[r²SCAN+U] UTaO5 (P2221): formation energy relative to the convex hull = 20 meV atom⁻¹, density = 8.41 g/cm^3
[HSE06] CsAsTeO₆ (#149): atomic volume = 16.7 Å^3/atom
[MACE-MPA-0 (machine-learned potential)] Sr2AlNbO6 (P4/mmm): polycrystalline shear modulus in the Voigt-Reuss-Hill approximation = 97.29 GPa, Young's modulus E in the Hill approximation = 242.2 GPa, polycrystalline Poisson's ratio ν (Hill average) = 0.245, v_L (polycrystal) = 7.452 km/s, polycrystalline transverse sound velocity = 4.332 km/s, elastic Debye temperature θ_D = 616.1 K
[r²SCAN+SOC] TlSc2IO8 (Cmmm): valence-band spin splitting Δ_v = 0.00 meV, spin-splitting coefficient α_VB = 0.00 eV Å, spin-splitting energy ΔE (CB) = 0.00 meV, spin-splitting coefficient α_CB = 0.00 eV Å
[r²SCAN+rVV10] Cs₃HI₂ (#164): CBM effective mass = 0.54 m_e
[HSE06] Mg₃HfIr₈ (#156), in the Mg₃HfCo₈ lattice: calculated E_g = 0.00 eV
[r2SCAN] Y₃InS₆ (#36): formation energy relative to the convex hull = 13 meV atom⁻¹, energy of cohesion = 5.23 eV/atom, density = 4.03 g/cm^3
[optB88-vdW] LaPtAlO₆ (#149): atomic volume = 13.3 Å^3/atom
[r2SCAN] CaCu5-type SrPt₅: position of the strongest Raman peak = 100 1/cm
[r2SCAN] ordered In₀.₂₅Ga₀.₂₅Al₀.₅P (#8), under biaxial strain of -4.5% in the (001) plane (remark: without LO-TO splitting): highest optical phonon frequency at Γ = 479 1/cm
[r2SCAN] Mn2Al3 (P4132), dilute Fe solute (remark: it replaces Mn; with a chemical potential of -0.49 eV for the replaced atom): ΔH_sol (elemental solute reference) = -0.25 eV
[r²SCAN+SOC] HfNI (hafnium nitride iodide) (#166) (remark: The undoped crystal's own electrons and holes change the coefficient by 10 μV/K or more up to 10¹⁸ per cm³ at 900 K, and the second set's often at heavier doping and lower temperature too. Those values hang on the gap, and on giving electrons and holes the same relaxation time. r2SCAN usually makes a gap too narrow. HSE06 gives these bands a gap of 1.32 eV): intrinsic S_aa(600 K) = 129 μV K⁻¹, intrinsic S_aa(900 K) = 67 μV K⁻¹, intrinsic Seebeck coefficient along the c axis at 600 K = 525 μV K⁻¹, intrinsic Seebeck coefficient along the c axis at 900 K = 343 μV K⁻¹
[r²SCAN+rVV10] NbO₂(100) deposited on FeSe₂(001): work of separation = 0.58 J/m^2, shortest nearest-neighbor distance across the interface = 1.95 Å, interfacial dipole = -0.90 eV
[r²SCAN+rVV10 with HSE06 band edges] P63/mmc C(0001) on Pmc21 ScAlN2(010) [wurtzite (10-10)] (remark: this method failed a lab check: a barrier's change between two metals on one substrate): n-type Schottky barrier height = 3.39 eV, p-type Schottky barrier height = 0.82 eV
[HSE06+SOC] cubic antiperovskite Ca₃SnO, electron transport: thermopower at 300 K for a doping level of 1e+18 cm⁻³ = -312 μV K⁻¹, thermopower at 300 K for a doping level of 1e+19 cm⁻³ = -141 μV K⁻¹, thermopower at 300 K for a doping level of 1e+20 cm⁻³ = -48 μV K⁻¹
[r2SCAN] BiCuO3 (Pnma): compression modulus = 44 GPa
[r2SCAN] K2HfF6 (C2/c): average on-site harmonic force constant for potassium = 46 N/m, average on-site harmonic force constant for hafnium = 466 N/m, average on-site harmonic force constant for fluorine = 120 N/m
[r2SCAN] Pt8Al2Ge (C2/m): bare conduction-electron plasma energy E_p = 3.65 eV, minimum Drude plasma frequency over polarization directions = 3.00 eV, lowest plasmon excitation energy = 18.26 eV, plasmonic quality factor −ε_1/ε_2 at 633 nm = 0.23, α_s (opaque sample) = 38 %, visible light transmission (VLT) through a 10 nm film = 23 %
[PBEsol] chalcopyrite MgSiAs2 (I-42d), -1.5% biaxial strain in the (001) plane: lowest zone-centre optic mode frequency (negative when imaginary) = 68.29 1/cm
[r2SCAN] Cu₃Au₃Zn (#176): ω_p = 6.99 eV, RMS Fermi velocity = 10.1 ×10⁵ m/s, ρ_0λ product = 10.6 ×10⁻¹⁶ Ω m², ħω_p,min = 6.47 eV, ħω_p (max) = 7.91 eV, ρλ along the most favorable axis = 8.54 ×10⁻¹⁶ Ω m²
[r2SCAN] ScZr2Zn6 (P6/mmm): shortest Zn–Zn distance = 2.47 Å, closest Sc–Zn contact distance = 2.95 Å, closest Zr–Zn contact distance = 2.95 Å
[r2SCAN] L12 Pt3Zn (Pm-3m), (111) surface, ending in Pt3Zn over Pt3Zn: mean in-plane tensile surface stress = 3.1 N/m
[r2SCAN] VP₄ (vanadium tetraphosphide) (#15), 600 K: cutoff frequency for 50% of the phonon heat transport = 102 1/cm, cutoff frequency for 90% of the phonon heat transport = 232 1/cm
[r²SCAN shifted to the HSE06 gap] RbY₂CuS₄ (#63): calculated optical absorption onset relative to E_g = 0.58 eV, optical absorption edge at 10 μm⁻¹ (direct transitions only) = 3.69 eV, coefficient of direct absorption for 589 nm light = 0.00 per μm, ideal solar cell efficiency η (thickness L = 0.5 μm, direct absorption) = 9.3 %
[r²SCAN with HSE06 band edges] ordered AgAlTe₀.₅S₁.₅ (#5), S-on-Al antisite defect (SAl), under the most favorable growth conditions for the defect: formation energy in the +2 charge state with the Fermi level at the valence band maximum = 2.66 eV, formation energy in the 0 charge state with the Fermi level at the valence band maximum = 3.80 eV, formation energy in the -1 charge state with the Fermi level at the valence band maximum = 4.84 eV, formation energy in the -2 charge state with the Fermi level at the valence band maximum = 7.02 eV, formation energy in the -3 charge state with the Fermi level at the valence band maximum = 9.09 eV
[r2SCAN] La₈RhAg₂ (#12): elastic constant C11 = 53.9 GPa, elastic constant C12 = 33.9 GPa, elastic constant C13 = 26.1 GPa, elastic constant C22 = 50.7 GPa, elastic constant C23 = 32.9 GPa, elastic constant C33 = 43.0 GPa
[r2SCAN] CeTiGe (I4/mmm), (001) surface (remark: on (001), with the saddle 0.21 eV below the gas): activation barrier E_a for dissociative adsorption of H₂(g) calculated with the r2SCAN functional = 0 eV
[r2SCAN] Nb₃Mo₅ (#229) (remark: metallic, and in good metals electrons carry most of the heat): electronic thermal conductivity κ_e at 300 K estimated using the Wiedemann-Franz law = 160 W/m-K, ratio of bulk to shear moduli (K/G) = 2.46, longitudinal sound velocity v_L = 6.18 km/s, transverse acoustic velocity = 3.17 km/s, v_m = 3.56 km/s, Debye temperature T_D = 417 K, minimum lattice thermal conductivity = 1.1 W/m-K
[HSE06] HoAuGe (#186), hole transport: thermopower at 600 K for a doping level of 1e+18 cm⁻³ = -27 μV K⁻¹, thermopower at 600 K for a doping level of 1e+19 cm⁻³ = -26 μV K⁻¹, thermopower at 600 K for a doping level of 1e+20 cm⁻³ = -9 μV K⁻¹
[r2SCAN] MgAg3Sn2 (Cmcm): shortest Ag–Ag distance = 2.82 Å, closest Mg–Ag contact distance = 2.84 Å, closest Ag–Sn contact distance = 2.90 Å
[r2SCAN] PrTiGe (P4/nmm): real part of the dielectric function at 633 nm = 8.1, dielectric loss factor ε″ at 633 nm wavelength = 17
[r²SCAN+rVV10] Cs₃BaHg₂Cl₉ (#164): formation energy relative to the convex hull = 52 meV atom⁻¹, energy of cohesion = 3.06 eV/atom, density = 4.19 g/cm^3, formation energy with SOC = -1.865 eV/atom